Ca3Ge4 [P63/m], In on Ge's site, site 6h at 0.37 0.06 0.25, in the growth that favours it most | r2SCAN with HSE06 band edges | formation energy for EF in the middle of the band gap 0.78 eV
aluminum nitride (AlN), lanthanum dopant on an aluminum site, under the most favorable growth conditions for the defect | r2SCAN with HSE06 band edges (remark: further charges may be stable) | formation energy for EF in the middle of the band gap 3.13 eV
Ga2SiS [#122], silicon-on-sulfur antisite, under the most favorable growth conditions for the defect | r2SCAN with HSE06 band edges | formation energy for EF in the middle of the band gap 0.97 eV
CaAl4S7 [#31], aluminum-on-sulfur antisite, Wyckoff position 4b at (0.24, 0.82, 0.35), most favourable chemical potential limit for the defect | r2SCAN with HSE06 band edges (remark: further charges may be stable) | formation energy for EF in the middle of the band gap 2.43 eV
La3CuSiS7 [#173], nitrogen dopant on a sulfur site, Wyckoff position 6c at (0.12, 0.59, 0.28), growth conditions giving the defect its lowest formation energy | r2SCAN with HSE06 band edges | formation energy for EF in the middle of the band gap 2.13 eV
ordered W0.5Mo0.5S2 [#38], hydrogen interstitial, under the most favorable growth conditions for the defect | r2SCAN+rVV10 with HSE06 band edges | formation energy for EF in the middle of the band gap 2.14 eV
CaY2S4 [#62], calcium-on-yttrium antisite, Wyckoff position 4c at (0.39, 0.25, 0.92), growth conditions giving the defect its lowest formation energy | r2SCAN with HSE06 band edges (remark: further charges may be stable) | formation energy for EF in the middle of the band gap 0.41 eV
luzonite-type In0.75Ga0.25As [#215], cobalt dopant on a gallium site, under the most favorable growth conditions for the defect | r2SCAN+rVV10 with HSE06 band edges (remark: further charges may be stable) | formation energy for EF in the middle of the band gap 1.31 eV
spinel magnesium scandium sulfide, neodymium dopant on a scandium site, under the most favorable growth conditions for the defect | r2SCAN with HSE06 band edges | formation energy for EF in the middle of the band gap 0.70 eV
RbNa2TmF6 [R3], Mg on Na's site, site 3a at 0 0 0.22, in the growth that favours it most | r2SCAN with HSE06 band edges (remark: further charges may be stable) | formation energy for EF in the middle of the band gap -2.44 eV
ordered BaSe0.5S0.5 [#166], fluorine dopant on a sulfur site, under the most favorable growth conditions for the defect | r2SCAN+rVV10 with HSE06 band edges (remark: further charges may be stable) | formation energy for EF in the middle of the band gap -0.41 eV
AsP5 [#8], silicon dopant on a phosphorus site, Wyckoff 2a (0.6, 0, 0.7), at the chemical potential limit that most favors the defect | r2SCAN+rVV10 with HSE06 band edges | formation energy for EF in the middle of the band gap 0.84 eV
CsCuS4 [#19], chlorine dopant on a sulfur site, Wyckoff 4a (0.18, 0.9, 0.1), at the chemical potential limit that most favors the defect | r2SCAN+rVV10 with HSE06 band edges | formation energy for EF in the middle of the band gap 1.36 eV
dimagnesium carbide (Mg2C) [#225], erbium dopant on a magnesium site, under the most favorable growth conditions for the defect | r2SCAN with HSE06 band edges | formation energy for EF in the middle of the band gap 0.56 eV
LaSb5O12 [R-3m], La vacancy, in the growth that favours it most | r2SCAN with HSE06 band edges (remark: further charges may be stable) | formation energy for EF in the middle of the band gap 2.95 eV
zinc-blende AlAs [F-43m], Al on As's site, in the growth that favours it most | r2SCAN with HSE06 band edges | formation energy for EF in the middle of the band gap 3.10 eV